- SrB2S4 (P21/c), at 300 K: r2SCAN median vg of heat-carrying phonons along the κ_max direction 1.9 km s⁻¹, median relaxation time τ of the heat carriers in the direction of maximum thermal conductivity 7.6 ps
- BaRu2O6 (P-31m), at 600 K: r2SCAN median vg of heat-carrying phonons along the κ_max direction 2.1 km s⁻¹, median relaxation time τ of the heat carriers in the direction of maximum thermal conductivity 2.8 ps
- PdNiS4 (C2/c), at 600 K: r2SCAN+rVV10 median vg of heat-carrying phonons along the κ_max direction 3.1 km s⁻¹, median relaxation time τ of the heat carriers in the direction of maximum thermal conductivity 3.9 ps
- ZrCrAgS4 (P2/m), at 300 K: r2SCAN median vg of heat-carrying phonons along the κ_max direction 2.4 km s⁻¹, median relaxation time τ of the heat carriers in the direction of maximum thermal conductivity 1.2 ps
- K2VAs2 (Ibam), at 300 K: r2SCAN+rVV10 median velocity of phonons carrying heat along the worst-conducting direction 1.2 km s⁻¹, median phonon lifetime (heat-carrying modes, minimum-κ direction) 5.8 ps
- Be2(BO3)(OH)·H2O (P1), at 300 K: r2SCAN+rVV10 median velocity of phonons carrying heat along the worst-conducting direction 2.5 km s⁻¹, median phonon lifetime (heat-carrying modes, minimum-κ direction) 7.7 ps
- Cd5TeS4 (R3m), at 300 K: r2SCAN+rVV10 median velocity of phonons carrying heat along the worst-conducting direction 1.1 km s⁻¹, median phonon lifetime (heat-carrying modes, minimum-κ direction) 46 ps
- CrYOTe2 (C2/m), at 300 K: r2SCAN median velocity of phonons carrying heat along the worst-conducting direction 1.1 km s⁻¹, median phonon lifetime (heat-carrying modes, minimum-κ direction) 9.9 ps
- CaPdIrO6 (P-31c), at 300 K: r2SCAN median velocity of phonons carrying heat along the worst-conducting direction 1.5 km s⁻¹, median phonon lifetime (heat-carrying modes, minimum-κ direction) 16 ps
- MnSmCsSe3 (Cmcm), at 600 K: r2SCAN+rVV10 median vg of heat-carrying phonons along the κ_max direction 1.2 km s⁻¹, median relaxation time τ of the heat carriers in the direction of maximum thermal conductivity 3.5 ps
- BT4 (BaTi4O9) (Pmmn), at 300 K: r2SCAN median velocity of phonons carrying heat along the worst-conducting direction 2.0 km s⁻¹, median phonon lifetime (heat-carrying modes, minimum-κ direction) 1.7 ps
- monoclinic zinc metasilicate pyroxene, at 600 K: r2SCAN median vg of heat-carrying phonons along the κ_max direction 2.6 km s⁻¹, median relaxation time τ of the heat carriers in the direction of maximum thermal conductivity 0.60 ps
- MoV3S8 (Cm), at 300 K: r2SCAN+rVV10 median velocity of phonons carrying heat along the worst-conducting direction 1.8 km s⁻¹, median phonon lifetime (heat-carrying modes, minimum-κ direction) 55 ps
- PSe (C2/m), at 600 K: r2SCAN+rVV10 median vg of heat-carrying phonons along the κ_max direction 2.4 km s⁻¹, median relaxation time τ of the heat carriers in the direction of maximum thermal conductivity 3.1 ps
- TiP2Se6 (R3), at 300 K: r2SCAN+rVV10 median velocity of phonons carrying heat along the worst-conducting direction 1.3 km s⁻¹, median phonon lifetime (heat-carrying modes, minimum-κ direction) 44 ps
- PtGeS4 (C2/m), at 600 K: r2SCAN+rVV10 median velocity of phonons carrying heat along the worst-conducting direction 1.5 km s⁻¹, median phonon lifetime (heat-carrying modes, minimum-κ direction) 49 ps
- KNaSi2O5 (P21/c), at 600 K: r2SCAN median vg of heat-carrying phonons along the κ_max direction 2.4 km s⁻¹, median relaxation time τ of the heat carriers in the direction of maximum thermal conductivity 0.39 ps
- YKGeS4 (P21), at 600 K: r2SCAN+rVV10 median vg of heat-carrying phonons along the κ_max direction 1.9 km s⁻¹, median relaxation time τ of the heat carriers in the direction of maximum thermal conductivity 3.0 ps
- BaB2C2 (I4/mcm), at 600 K: r2SCAN median vg of heat-carrying phonons along the κ_max direction 6.5 km s⁻¹, median relaxation time τ of the heat carriers in the direction of maximum thermal conductivity 1.4 ps
- TiNaF4 (Pbcn), at 300 K: r2SCAN+U median velocity of phonons carrying heat along the worst-conducting direction 1.6 km s⁻¹, median phonon lifetime (heat-carrying modes, minimum-κ direction) 3.1 ps
- Pt2SeS3 (C2/m), at 600 K: r2SCAN+rVV10 median velocity of phonons carrying heat along the worst-conducting direction 0.98 km s⁻¹, median phonon lifetime (heat-carrying modes, minimum-κ direction) 52 ps
- VCu2KS4 (Ama2), at 300 K: r2SCAN median vg of heat-carrying phonons along the κ_max direction 1.4 km s⁻¹, median relaxation time τ of the heat carriers in the direction of maximum thermal conductivity 1.5 ps
- orthorhombic NiLi2O2, at 600 K: r2SCAN+U median velocity of phonons carrying heat along the worst-conducting direction 2.6 km s⁻¹, median phonon lifetime (heat-carrying modes, minimum-κ direction) 5.3 ps
- PbO2 (C2/m), at 600 K: r2SCAN median velocity of phonons carrying heat along the worst-conducting direction 1.2 km s⁻¹, median phonon lifetime (heat-carrying modes, minimum-κ direction) 8.6 ps